trizinc diarsenate (Zn₃(AsO₄)₂) [P2₁/c, no. 14], (010) surface, terminated by half a layer of Zn, with O beneath; r²SCAN; surface energy: 0.81 J m⁻²
Ti4CN2 [Cmcm]; r²SCAN; maximum ρλ over the transport axes: 43.3 ×10⁻¹⁶ Ω m²